Ba6Te5S (C2/m)
functional: r2SCAN+rVV10
electron mass (along b): 0.41 m_e
electron mass (across that direction): 0.40 m_e

magnesium sulfide (100) (Fm-3m) on a Ba3GeO(010) (Pnma) substrate
functional: r2SCAN+rVV10 with HSE06 band edges
valence offset (film less substrate): -2.80 eV
conduction offset (film less substrate): 0.457 eV

Fe2Pt3V3 (Immm)
functional: r2SCAN meta-GGA
states at Fermi level with spin-orbit coupling: 0.66 per eV per atom
cohesive energy with spin-orbit coupling: 5.25 eV/atom

Te3V2 (P-1)
functional: r2SCAN meta-GGA
remark: metallic, and in good metals electrons carry most of the heat
bulk over shear modulus: 1.59
longitudinal sound speed: 3.80 km/s
transverse sound speed: 2.23 km/s
mean sound speed: 2.47 km/s
Debye temperature: 250 K
minimum lattice thermal conductivity: 0.53 W/(m K)

ditantalum pentoxide (Cmmm), substitutional vanadium on the Ta site, 1 in 8
functional: vdW-DF-cx
remark: doubtful: it includes the strain energy of another functional's geometry
substitution energy: 2.57 eV

C15 CaNi2 (Fd-3m)
functional: r2SCAN meta-GGA
mean linear thermal expansion at 300 K in the full quasi-harmonic approximation by r2SCAN: 15.9 10⁻⁶/K
share of the positive part of the expansion at 300 K that modes with a negative Grüneisen parameter cancel, by r2SCAN: 0.00 %

CaMg2P2 (P-3m1), at 600 K
functional: r2SCAN meta-GGA
median free path (heat carriers): 13 nm
median speed (heat carriers): 3.9 km/s
median lifetime (heat carriers): 3.1 ps

AgRaTe3Y (Cmcm)
functional: r2SCAN+rVV10
energy above hull: 0.0 meV/atom
cohesive energy: 4.25 eV/atom
density: 6.74 g/cm³
formation energy with spin-orbit coupling: -1.457 eV/atom

I5K3Na2 (Immm)
functional: r2SCAN+rVV10
hole mass (along a): 1.9 m_e
hole mass (along b): 2.2 m_e
hole mass (along c): 6.7 m_e

CaGeHfO5 (C2/c)
functional: r2SCAN+U, scaled to measurement
energy of Mn²⁺'s emission from r2SCAN+U: 2.03 eV

AsBiPd12Y2 (I4/mmm)
functional: DFT-LDA
density of states within about 0.4 eV of the Fermi level: 0.488 states/eV per atom

SnS (P3m1)
functional: r2SCAN+rVV10
electrons per atom (filled shells, Sn 5s): 1.8
band centre from the valence band top (filled shells, Sn 5s): -6.08 eV
electrons per atom (filled shells, Sn 5p): 1.8
electrons per atom (filled shells, S 3p): 4.5
band centre from the valence band top (filled shells, S 3p): -3.60 eV

Ru6Si (Cmcm)
functional: r2SCAN meta-GGA
volume: 13.6 Å³ per atom

FrPrSe4 (P4/nbm)
functional: r2SCAN+rVV10 shifted to the HSE06 gap
remark: 4f levels left out
calculated onset above band gap: 0.91 eV
onset of direct absorption at 10 per μm: 2.75 eV
direct absorption at 589 nm: 0.00 per μm
efficiency of an ideal solar cell 0.5 μm thick by direct absorption: 8.8 %

CaGe6Pt2Sr (Amm2), on the lattice of BaSrPt2Ge6
functional: r2SCAN meta-GGA
density of states within about 0.2 eV of the Fermi level: 0.315 states/eV per atom

Ag2Ti (P6/mmm)
functional: EAM (force field)
shear modulus (Hill average): 31.45 GPa
Young's modulus (Hill average): 86.54 GPa
energy relative to the P4/nmm structure: 57.79 meV/atom
Poisson's ratio (Hill average): 0.376
longitudinal speed of sound in a polycrystal: 4.388 km/s
transverse speed of sound in a polycrystal: 1.957 km/s

CuPd (R-3m)
functional: MS-B86bl
density of states within about 0.4 eV of the Fermi level: 1.119 states/eV per atom

Mo3NPt2 (P4132)
functional: r2SCAN meta-GGA
elastic constant (C11): 498 GPa
elastic constant (C12): 229 GPa
elastic constant (C44): 145 GPa

MgCdO2 (I41/amd)
functional: r2SCAN meta-GGA
bulk modulus: 155 GPa

GaInTe2 (I4/mcm), -0.5% uniaxial strain along [100]
functional: DFT (PBEsol)
lowest optical phonon at the zone centre (negative if imaginary): -42.27 cm⁻¹

tantalum oxide trifluoride (P42/mnm)
functional: r2SCAN+rVV10
field gradient Vzz (Ta): -45.6 ×10²¹ V/m²
field gradient's asymmetry (Ta): 0.08
quadrupole coupling size (Ta): 3493 MHz
highest NQR line (Ta): 748 MHz
field gradient Vzz (O): 1.61 ×10²¹ V/m²
field gradient's asymmetry (O): 0.34

FeO8P2Tl (C2/m)
functional: r2SCAN+U
mean spins with what they induce (Fe): 5 μB

I-42d AgAlSe2(110) on I41/amd Mg2NF(101)
functional: r2SCAN+rVV10
work of separation: 1.26 J/m²
shortest distance across: 1.86 Å
interface dipole: 2.84 eV

As2KNiV (I-4m2)
functional: HSE06 hybrid DFT
sizes of the largest moments within atomic spheres (V): 1.18 μB